Q: What does PBEsol+DMFT at 600 K give for the lithium palladium fluoride Li2PdF4 (space group I4/mmm) (double counting: following, kelvin: 600)?
A: The minimum of the magnetic-ion character at the VBM and at the CBM (DMFT, 0 if gapless or if the gap is set by a wide band) is 73 %.

Q: What does PBEsol+DMFT at 1200 K give for CsFeO2 (space group I-42d) (double counting: following, kelvin: 1200)?
A: The minimum of the magnetic-ion character at the VBM and at the CBM (DMFT, 0 if gapless or if the gap is set by a wide band) is 42 %.

Q: What does PBEsol+DMFT at 600 K give for lead manganese tungstate (space group Fm-3m)?
A: The minimum of the magnetic-ion character at the VBM and at the CBM (DMFT, 0 if gapless or if the gap is set by a wide band) is 0.0 % and the mean persistent Mn moment (DMFT) is 4.8 μ_B.

Task: estimate the PBEsol+DMFT at 600 K with a fixed double counting result for the silver cobalt selenide Ag2CoSe2 (space group Ibam) (double counting: fixed, kelvin: 600).
Answer: minimum of the magnetic-ion character at the VBM and at the CBM (DMFT, 0 if gapless or if the gap is set by a wide band) 0.0 %

Task: estimate the PBEsol+DMFT at 600 K with a fixed double counting result for A15 Ti3Pt (double counting: fixed, kelvin: 600).
Answer: minimum of the magnetic-ion character at the VBM and at the CBM (DMFT, 0 if gapless or if the gap is set by a wide band) 0.0 %

Task: estimate the PBEsol+DMFT at 600 K result for the scandium chromium fluoride ScCrF5 (space group C2/c) (double counting: following, kelvin: 600).
Answer: minimum of the magnetic-ion character at the VBM and at the CBM (DMFT, 0 if gapless or if the gap is set by a wide band) 1 %

Task: estimate the PBEsol+DMFT at 600 K with a fixed double counting result for intermetallic Y2Ni17 (space group R-3m) (double counting: fixed, kelvin: 600).
Answer: minimum of the magnetic-ion character at the VBM and at the CBM (DMFT, 0 if gapless or if the gap is set by a wide band) 0.0 %

Q: What does PBEsol+DMFT at 600 K give for Li2CoW2O8 (space group P-1)?
A: The minimum of the magnetic-ion character at the VBM and at the CBM (DMFT, 0 if gapless or if the gap is set by a wide band) is 8 % and the mean persistent Co moment (DMFT) is 2.8 μ_B.

Q: What does PBEsol+DMFT at 600 K with a fixed double counting give for intermetallic LiNiRh2 (space group Imm2)?
A: The minimum of the magnetic-ion character at the VBM and at the CBM (DMFT, 0 if gapless or if the gap is set by a wide band) is 0.0 %.

Task: estimate the PBEsol+DMFT at 600 K result for Na2YCo3O8 (space group R-3m) (double counting: following, kelvin: 600).
Answer: minimum of the magnetic-ion character at the VBM and at the CBM (DMFT, 0 if gapless or if the gap is set by a wide band) 0.0 %

Q: What does PBEsol+DMFT at 600 K give for orthorhombic lanthanum ferrite (space group Pnma) (double counting: following, kelvin: 600)?
A: The minimum of the magnetic-ion character at the VBM and at the CBM (DMFT, 0 if gapless or if the gap is set by a wide band) is 40 %.

Q: What does PBEsol+DMFT at 600 K give for copper oxyselenite (space group C2/m) (double counting: following, kelvin: 600)?
A: The minimum of the magnetic-ion character at the VBM and at the CBM (DMFT, 0 if gapless or if the gap is set by a wide band) is 53 %.